| Compound | Space group | System | Theory | Remark | Result | experimental value |
|---|---|---|---|---|---|---|
| Ge2W | I4/mmm | - | r2SCAN | - | electronic density of states near the Fermi level (within about 0.2 eV) 0.207 states/eV per atom; average electron speed at the Fermi level 4.687 10⁵ m/s; isotropically averaged Drude plasma energy 2.843 eV; ab-plane unscreened plasma frequency 2.581 eV; Drude plasma frequency for light polarized along c 3.304 eV; orientationally averaged ρλ figure of merit 38.48 10⁻¹⁶ Ω m² | - |
| Mg2IrCuO6 | R3 | - | r2SCAN | - | ΔE_f -1.61 eV/atom | - |
| VNiPt2 | I4/mmm | - | r2SCAN | - | ρ 15.37 g/cc; cohesive energy E_c 5.67 eV/atom; DOS at the Fermi level 0.793 per eV per atom | - |
| KHfCl3 | P63/mmc | - | PBEsol | doubtful | electronic density of states near the Fermi level (within about 0.4 eV) 0.346 states/eV per atom | - |
| MnTc3O8 | P2 | - | r2SCAN | - | ρ 6.33 g/cc; energy above the convex hull of competing phases 18 meV atom⁻¹; cohesive energy E_c 5.45 eV/atom | - |
| Rb3MnCl7 | P4/mbm | - | r2SCAN+U+rVV10 | - | fully spin-polarised energy range at the top of the valence band 0.02 eV; absolute difference between majority- and minority-spin CBM energies 1.75 eV | - |
| Ca3In2P4 | Pnnm | electrons as charge carriers | HSE06 with spin–orbit coupling | - | maximum power factor per unit relaxation time (PF/τ) at 300 K 9.2 ×10¹⁰ W/(m K² s); maximum power factor per unit relaxation time (PF/τ) at 600 K 21 ×10¹⁰ W/(m K² s); maximum power factor per unit relaxation time (PF/τ) at 900 K 33 ×10¹⁰ W/(m K² s) | - |
| CaMgAuIn | Cmc21 | - | r2SCAN | - | lightness (L*) 80; color coordinate a* -2; CIELAB b* -4; chroma in the CIE L*a*b* colour space 5 | - |
| CaLaFeO4 | I4mm | - | r2SCAN | - | critical temperature for antiferromagnetic order 403 K; T_MF 908 K; Weiss constant θ -828 K; total magnon bandwidth W_mag 104 meV; maximum spin wave speed c_max 43 km s⁻¹ | CaLaFeO4 (phase not stated): Néel temperature 373 K |
| InAu2Al2P5 | C2221 | in the InGa2Al2P5 lattice | optPBE-vdW | - | electronic density of states near the Fermi level (within about 0.4 eV) 0.407 states/eV per atom | - |
| KGdZnS3 | Cmcm | - | r2SCAN+rVV10 | - | maximum integrated spin magnetization within an atomic sphere 6.96 μ_B; energy difference E_non-AM − E_AM between the most stable non-altermagnetic and altermagnetic orders -1.5 meV per magnetic atom | - |
| ZrTiMoPt | F-43m | - | r2SCAN | metallic, and in good metals electrons carry most of the heat | K/G 2.32; P-wave velocity V_P 5.28 km s⁻¹; transverse speed of sound 2.76 km s⁻¹; average speed of sound 3.09 km s⁻¹; Debye temperature 359 K; minimum lattice contribution to the thermal conductivity 0.92 W m-1 K-1 | - |
| ZrTa4Nb5 | P4/mmm | - | r2SCAN | - | bare plasma frequency ω_pl 6.44 eV; Fermi velocity v_F (rms) 4.54 ×10⁵ m/s; ρ·λ 5.80 ×10⁻¹⁶ Ω m²; minimum plasma frequency 4.54 eV; ω_p,max 7.20 eV; product of resistivity and electron mean free path along the most favourable axis 4.61 ×10⁻¹⁶ Ω m² | - |
| Ga2TeSe | P63mc | start: r²SCAN, carriers: holes | G₀W₀@r2SCAN | - | single-shot GW effective mass of holes in the lightest direction 0.11 m_0; hole mass m_h at the G_0W_0 level (max. over directions) 0.77 m_0; assured valence-band density of states effective mass in the G0W0 approximation 0.38 m_0; G0W0 Fermi surface complexity factor for holes 1.7; assured hole complexity factor (G0W0) 1.7 | - |
| α-gallium mononitride | - | magnesium–manganese complex (Mg_Ga–Mn_Ga) | HSE06 | - | E_bind (isolated defects minus complex) for p-type limit, E_F = E_v 0.92 eV; E_bind (isolated defects minus complex) for E_F = E_v + E_g/2 0.18 eV; E_bind (isolated defects minus complex) for n-type limit, E_F = E_c -0.49 eV; E_bind (isolated defects minus complex) for neutral defects 1.37 eV | - |
| Na2Mn2Se3 | C2/c | - | HSE06 | - | high-frequency relative permittivity 4.62; index of refraction 2.15; birefringence 0.088; reflectivity below the band gap 0.133; electronic polarizability 22.1 Å³ per formula unit | - |
| C9H11NO5S | P21 | - | r2SCAN+rVV10 | - | energy above the convex hull 168 meV atom⁻¹; cohesive energy E_c 4.80 eV/atom; ρ 1.60 g/cc | - |
| La8Ni3CoO16 | C2/m | - | r2SCAN+U | - | mean atomic volume 13.7 Å^3/atom | - |
| YZrRh2 | P4/mmm | - | r2SCAN | - | product of resistivity and electron mean free path along the least favourable axis 10.9 ×10⁻¹⁶ Ω m² | - |
| CsRbNpCl6 | P-31c | - | r2SCAN+rVV10 | - | local magnetic moment on Np 2.86 μ_B | - |
| perovskite YRuO3 | - | - | HSE06 | - | magnetic moment 0.00 μB/atom | - |
| CsK2AgS2 | Pnnm | - | r2SCAN+rVV10 | - | per-atom electron population of the occupied Cs(5p) states 6.0; VBM-referenced center of mass of the occupied Cs 5p partial DOS -8.33 eV; per-atom electron population of the occupied K(3p) states 6.0; VBM-referenced center of mass of the occupied K 3p partial DOS -13.47 eV; per-atom electron population of the occupied Ag(4d) states 9.8; VBM-referenced center of mass of the occupied Ag 4d partial DOS -3.34 eV | - |
| Heusler Pd2MnSn | - | - | revPBE+D3 | - | ΔE_f -0.42 eV/atom | - |
| Sc4SnN3 | P63/mmc | - | r2SCAN | - | real relative permittivity (n² − k²) at 633 nm -2.6; optical dielectric constant (imaginary part, 633 nm) 7.7 | - |